DFT results

| crystal | symmetry | method | remark | ratio of bulk to shear moduli (K/G) | P-wave velocity VP [km/s] | shear-wave speed cs [km/s] | average sound velocity [km/s] | Debye characteristic temperature [K] | theoretical minimum κL [W m-1 K-1] |
|---|---|---|---|---|---|---|---|---|---|
| Ga₄InLa₅ | P4/mmm, #123 | DFT (r2SCAN) | metallic, and in good metals electrons carry most of the heat | 2.04 | 3.74 | 2.04 | 2.27 | 224 | 0.48 |
| C₅H₅NO₃SZn | P2₁/c, #14 | r²SCAN+rVV10 | - | 2.19 | 3.52 | 1.87 | 2.09 | 285 | 0.84 |
| τ1-Al₃Fe₃Si₂ | - | DFT (r2SCAN) | metallic, and in good metals electrons carry most of the heat | 1.58 | 7.36 | 4.31 | 4.78 | 613 | 1.7 |
| K₂PtN₄O₈Cl₂ | P2₁/c, #14 | DFT (r2SCAN) | - | 2.58 | 2.81 | 1.42 | 1.59 | 185 | 0.48 |